{"formula": "ordered BCl0.5Br2.5", "sg": "Pm, #6", "xc": "vdW-DF", "remark": "doubtful", "reciprocal of the direction-averaged inverse hole effective mass [m0]": 2.696}
{"formula": "RbTlCu2H4", "sg": "F-43m", "xc": "r2SCAN0", "calculated lowest direct bandgap [eV]": 3.197}
{"formula": "Ir1 La1 Mg1 O6", "sg": "P312, #149", "xc": "DFT (r2SCAN)", "Ir spin moment magnitude (with SOC) [Bohr magnetons]": 0.70, "total spin magnetization with SOC [μB per formula unit]": 1.82}
{"formula": "C13H13FN2OS", "sg": "P-1", "xc": "r2SCAN+rVV10 shifted to the HSE06 gap", "photon energy at which the direct absorption coefficient reaches 1 μm⁻¹ [eV]": 3.58, "calculated blueshift of the absorption onset from the bandgap [eV]": 0.05, "photon energy at which the direct absorption coefficient reaches 10 μm⁻¹ [eV]": 3.59, "direct absorption coefficient at 589 nm [per μm]": 0.00, "ideal solar cell efficiency η (thickness L = 0.5 μm, direct absorption) [%]": 0.9}